CuNbO3 in C2/m
functional: r2SCAN with HSE06 band edges
p type limit above valence band: 0.47 eV
n type limit below conduction band: 0.80 eV

RhSbSe in P213
functional: r2SCAN with HSE06 band edges
p type limit above valence band: -0.21 eV
n type limit below conduction band: -0.67 eV